Simulation summary

crystal  space group  functional  remark  result
InS3SbSe  P1  PBEsol  doubtful: it relaxed to a cell whose proportions differ from the given one's by over 8%  conventional cell volume 167.1 Å³; number of formula units Z 1; volume per atom 27.85 Å³
Ga4N3P  P-43m  PET-MAD-S 1.6 (machine-learned potential)  -  conventional cell volume (Z = 1) 107.0 Å³
C2Ge2Si5Sn  R3m  PBEsol  -  conventional cell volume (hexagonal axes) 513.5 Å³; number of formula units Z 3; volume per atom 17.12 Å³
SiO2  P6422  PBE  -  conventional cell volume 126.2 Å³; number of formula units Z 3
Cu3Ni intermetallic  Pm-3m  LAK  -  conventional cell volume (Z = 1) 47.50 Å³
ordered CuIn0.5Ga0.5O2  R-3m  LDA  -  conventional cell volume (hexagonal axes) 289.7 Å³; number of atoms in the cell 24
Mg2VN3  Cmc21  r2SCAN  -  conventional cell volume 288.0 Å³; number of atoms in the cell 24; volume per atom 12.00 Å³
ferroelectric LiTaO3  R3c  PBE  -  conventional cell volume (hexagonal axes) 327.3 Å³; number of formula units Z 6; volume per atom 10.91 Å³
HfZn3 intermetallic  P4/mmm  PBEsol  -  conventional cell volume 62.10 Å³; number of formula units Z 1
Sr3Fe2O5 (strontium iron oxide)  Immm  r2SCAN  -  conventional cell volume (20 atoms) 289.0 Å³
Ge3S2Se  P-3m1  PET-MAD-S 1.6 (machine-learned potential)  -  conventional cell volume 124.4 Å³; number of formula units Z 1
Ta2Se5 (tantalum selenide)  Cmmm  r2SCAN+D3(BJ)-ATM  -  conventional cell volume 392.2 Å³; number of atoms in the cell 14; volume per atom 28.02 Å³
HfSeTe  I2_12_12_1  r2SCAN  -  conventional cell volume 451.0 Å³; number of atoms in the cell 12
BaCa2Ti3O9 (barium calcium titanium oxide)  Cmmm  rigid-ion Morse (force field)  -  conventional cell volume 356.2 Å³; number of atoms in the cell 30
NbAg3 intermetallic  P4/nmm  LDA  -  conventional cell volume (Z = 2) 132.9 Å³
CsVBr3 (cesium vanadium bromide)  P6_3/mmc  PET-OMat-S+D3(BJ) (machine-learned potential)  -  conventional cell volume (10 atoms) 315.3 Å³
L10 FeNi  -  rSCAN  -  conventional cell volume 22.17 Å³; number of atoms in the cell 2
YIrP  P-62m  PET-OMat-S (machine-learned potential)  -  conventional cell volume 154.6 Å³; number of atoms in the cell 9; volume per atom 17.18 Å³
full-Heusler HfInPd2  -  HSE06  -  conventional cell volume 281.4 Å³; number of formula units Z 4
AlB3Sb4  P-6m2  PBE+D3(BJ)  -  conventional cell volume 168.8 Å³; number of formula units Z 1
CaCO3  P21  r2SCAN  -  conventional cell volume 118.7 Å³; number of atoms in the cell 10
Mo6Al7  R-3m  PBEsol  -  conventional cell volume (hexagonal axes) 571.3 Å³; number of atoms in the cell 39; volume per atom 14.65 Å³
Ba5Nb4O15  P-3m1  r2SCANh  -  conventional cell volume (24 atoms) 343.4 Å³; volume per atom 14.31 Å³
monoclinic CoGe  C2/m  PET-OMat-S (machine-learned potential)  -  conventional cell volume 214.3 Å³; number of formula units Z 8; volume per atom 13.39 Å³